Calculated properties

Formula	Symmetry	Functional	Result
CdAl₂Se₂S₂	No. 5	DFT-HSE06	calculated least direct gap 3.41 eV; calculated band gap with spin-orbit coupling 3.33 eV
KFeO₂	No. 61	rVV10	calculated least direct gap 1.57 eV
LaYO₃	No. 73	DFT-HSE06	calculated least direct gap 5.23 eV; calculated band gap with spin-orbit coupling 5.21 eV
MnF₄	No. 109	r2SCAN+U	calculated least direct gap 2.35 eV